ScNa3Cl6 [P63/mcm] / r2SCAN+rVV10 / unit cell volume: 976.4 Å³ / number of atoms in the cell: 40
rhombohedral SbI3 [R-3] / DFT (PBE) / unit cell volume (hexagonal axes, Z = 6): 1184 Å³
V2Al [Fmmm] / hybrid DFT (HSE06) / unit cell volume: 163.9 Å³ / number of formula units Z: 4 / volume per atom: 13.66 Å³
ordered Sr$_{0.25}$Ca$_{0.75}$O [#221] / rigid-ion Morse (force field) / unit cell volume (8 atoms): 115.8 Å³
ZnNi$_{3}$La$_{2}$Sb$_{4}$ [#115] / DFT (r2SCAN) / unit cell volume: 209.6 Å³ / number of atoms in the cell: 10 / volume per atom: 20.96 Å³
SnZrTiSe$_{6}$ [#146] / BEEF-vdW / unit cell volume (hexagonal axes, 27 atoms): 747.3 Å³
Ba$_{4}$N$_{2}$BrI [#166] / DFT (LDA) / unit cell volume (hexagonal axes): 680.9 Å³ / number of formula units Z: 3
LuRbTe$_{2}$ [#166] / PET-OMAD-S+D3(BJ) (machine-learned potential) / unit cell volume (hexagonal axes): 397.5 Å³ / number of formula units Z: 3 / volume per atom: 33.13 Å³
Bi$_{2}$LuO$_{4}$I [#123] / optB86b-vdW / unit cell volume (8 atoms): 144.8 Å³ / volume per atom: 18.10 Å³
CrWZr$_{2}$B$_{2}$N$_{2}$ [#38] / DFT (r2SCAN) / unit cell volume (Z = 2): 172.3 Å³ / volume per atom: 10.77 Å³
Al$_{8}$Ru$_{2}$Ni$_{3}$Rh$_{3}$ [#123] / BEEF-vdW / unit cell volume: 209.9 Å³ / number of formula units Z: 1 / volume per atom: 13.12 Å³
Pd(IO3)2 [Pbca] / HSEsol / unit cell volume (Z = 4): 519.5 Å³ / volume per atom: 14.43 Å³